LaOI on PtSSe by HSE06 with r2SCAN's spin-orbit shift => calculated bandgap of the bottom layer 2.11 eV, calculated bandgap of the top layer 4.50 eV
vertical BiOCl/HfNI heterostructure of monolayers by HSE06 with r2SCAN's spin-orbit shift => calculated bandgap of the bottom layer 1.37 eV, calculated bandgap of the top layer 3.51 eV
vertical ZrSe$_2$/PtSSe heterostructure of monolayers by HSE06 with r2SCAN's spin-orbit shift => calculated bandgap of the bottom layer 2.11 eV, calculated bandgap of the top layer 1.08 eV
vertical ZrSSe/SnSe$_2$ heterostructure of monolayers by HSE06 with r2SCAN's spin-orbit shift => calculated bandgap of the bottom layer 1.452 eV, calculated bandgap of the top layer 1.376 eV